{"formula": "Fe7Ir", "sg": "P4/mmm", "xc": "DFT (r2SCAN)", "volume dependence of the magnetic moment, ∂ln m/∂ln V": 0.60, "bulk modulus [GPa]": 188}
{"formula": "ScAgGa2", "sg": "Cmcm", "xc": "DFT (r2SCAN)", "EFG Vzz (Sc) [×10²¹ V/m²]": 1.01, "quadrupole asymmetry parameter for scandium": 0.14, "size of the Sc NMR quadrupolar coupling CQ [MHz]": 5.40, "Sc NQR frequency ν_NQR (highest line) [MHz]": 1.15, "EFG Vzz (Ag) [×10²¹ V/m²]": 2.36, "quadrupole asymmetry parameter for silver": 0.94}